Simulation summary

Within r2SCAN, LaFe4Si2 (Cmmm) is found to have a density ρ of 6.31 g/cc, an energy relative to competing phases of 86 meV/atom, a cohesive energy (E_coh) of 4.87 eV per atom and a total DOS at the Fermi energy of 0.53 per eV per atom.
Within r2SCAN+rVV10, Zr2SnO5 (P2_1/c) is found to have a density ρ of 6.05 g/cc, an energy relative to competing phases of 19 meV/atom and a cohesive energy (E_coh) of 6.91 eV per atom.